{"formula": "Bi2Au4Sr3", "sg": "C2/m, monoclinic", "xc": "r2SCAN+rVV10", "L* (CIELAB colour)": 78, "a* value": -6, "CIELAB yellow-blue coordinate b*": 1, "chroma (C*ab)": 6}